## MnS2 (manganese disulfide) (R-3m, rhombohedral)
r2SCAN+rVV10, by a search for non-collinear orders results
total magnetization from a noncollinear calculation: 0.00 μB per formula unit